{"formula": "Mn3Co2", "sg": "R-3m", "xc": "r2SCAN with spin-orbit coupling in second variation", "orbital magnetic moment of the most magnetic atom (r2SCAN) [μ_B]": 0.006}